Calculated properties

Task: estimate the DFT-HSE06 result for Ag4W5O17 (space group #2).
Answer: unit cell volume 754.5 Å³ and number of formula units Z 2

Task: estimate the MACE-MPA-0 (machine-learned potential) result for NiPt2Rh (space group P4/mmm).
Answer: unit cell volume (4 atoms) 57.07 Å³ and volume per atom 14.27 Å³

Task: estimate the MACE-MPA-0 (machine-learned potential) result for MgZnSn2O6 (space group #8).
Answer: unit cell volume 256.6 Å³ and number of formula units Z 2

Q: What does DFT-PBEsol give for Nb2MoAu (space group #225)?
A: The unit cell volume (16 atoms) is 270.4 Å³.

Task: estimate the HSE03 result for Ti4NiPd (space group #123).
Answer: unit cell volume 91.01 Å³ and number of atoms in the cell 6

Task: estimate the DFT-r2SCAN result for SnGe2Te6 (space group C2/c).
Answer: unit cell volume 1323 Å³ and number of formula units Z 4

Task: estimate the MACE-MPA-0 (machine-learned potential) result for Cu5Ag3 (space group #38).
Answer: unit cell volume 230.2 Å³ and number of formula units Z 2

Task: estimate the r²SCAN+rVV10 result for KBe2F5 (space group C2/c).
Answer: unit cell volume (32 atoms) 398.1 Å³

Q: What does DFT-PBEsol give for Hf4Sn2SiGeO16 (space group P-4m2)?
A: The unit cell volume is 288.3 Å³ and the number of formula units Z is 1.

Q: What does DFT-PBEsol give for PdRuSi2 (space group #99)?
A: The unit cell volume (4 atoms) is 53.82 Å³ and the volume per atom is 13.45 Å³.

Q: What does r²SCAN+D3(BJ) give for TaNi2Te2 (space group #62)?
A: The unit cell volume is 391.1 Å³ and the number of atoms in the cell is 20.

Q: What does DFT-PBEsol give for B4PSb3 (space group #8)?
A: The unit cell volume is 258.9 Å³ and the number of formula units Z is 2.

Q: What does DFT-HSE06 give for LaRh2NiB (space group P4/mmm)?
A: The unit cell volume is 73.34 Å³, the number of atoms in the cell is 5 and the volume per atom is 14.67 Å³.

Q: What does DFT-r2SCAN give for Al2TeO6 (space group P42/mnm)?
A: The unit cell volume (Z = 2) is 173.2 Å³.

Q: What does DFT-PBEsol give for HfTaWC (space group P-6m2)?
A: The unit cell volume is 120.0 Å³ and the number of atoms in the cell is 8.

Q: What does PET-OMat-S (machine-learned potential) give for hcp wolfram?
A: The unit cell volume (2 atoms) is 33.14 Å³ and the volume per atom is 16.57 Å³.